First-principles data

SnP2Se3S3 [R3] by Boltzmann equation in r²SCAN+rVV10 => wave-like tunneling fraction of the lattice thermal conductivity at 300 K from the Boltzmann transport equation with r2SCAN 1.97 %, max-to-min anisotropy ratio of the phonon thermal conductivity at 300 K from r²SCAN BTE calculations 3.61, 300 K lattice thermal conductivity (LTC) in the lowest-κ direction from r2SCAN Boltzmann transport calculations 1.21 W/m-K, mean phonon Γ/ω at 300 K (r2SCAN BTE) 1.39 %, average κL at 300 K (BTE, r2SCAN) 3.32 W/m-K
Sc3InS6 [R3, rhombohedral] by Boltzmann equation in r²SCAN => wave-like tunneling fraction of the lattice thermal conductivity at 300 K from the Boltzmann transport equation with r2SCAN 10.02 %, max-to-min anisotropy ratio of the phonon thermal conductivity at 300 K from r²SCAN BTE calculations 1.14, 300 K lattice thermal conductivity (LTC) in the lowest-κ direction from r2SCAN Boltzmann transport calculations 2.75 W/m-K, mean phonon Γ/ω at 300 K (r2SCAN BTE) 2.32 %, average κL at 300 K (BTE, r2SCAN) 2.88 W/m-K
LuSnSbO6 [P312, trigonal] by Boltzmann equation in r²SCAN => wave-like tunneling fraction of the lattice thermal conductivity at 300 K from the Boltzmann transport equation with r2SCAN 1.16 %, max-to-min anisotropy ratio of the phonon thermal conductivity at 300 K from r²SCAN BTE calculations 1.19, 300 K lattice thermal conductivity (LTC) in the lowest-κ direction from r2SCAN Boltzmann transport calculations 12.85 W/m-K, mean phonon Γ/ω at 300 K (r2SCAN BTE) 0.85 %, average κL at 300 K (BTE, r2SCAN) 14.51 W/m-K
ordered In0.2Al0.8Sb [Imm2, orthorhombic] by Boltzmann equation in r²SCAN+rVV10 => wave-like tunneling fraction of the lattice thermal conductivity at 300 K from the Boltzmann transport equation with r2SCAN 0.80 %, max-to-min anisotropy ratio of the phonon thermal conductivity at 300 K from r²SCAN BTE calculations 1.50, 300 K lattice thermal conductivity (LTC) in the lowest-κ direction from r2SCAN Boltzmann transport calculations 15.79 W/m-K, mean phonon Γ/ω at 300 K (r2SCAN BTE) 0.38 %, average κL at 300 K (BTE, r2SCAN) 19.14 W/m-K
Ba2Sn3O8 [C2/m] by Boltzmann equation in r²SCAN => wave-like tunneling fraction of the lattice thermal conductivity at 300 K from the Boltzmann transport equation with r2SCAN 3.40 %, lattice thermal conductivity anisotropy κ_max/κ_min at 300 K (r2SCAN) 1.6, lattice thermal conductivity along the least conductive direction at 300 K (r2SCAN) 5.12 W/m-K, mean phonon Γ/ω (r2SCAN, 300 K) 1.7 %, average κL at 300 K (BTE, r2SCAN) 6.56 W/m-K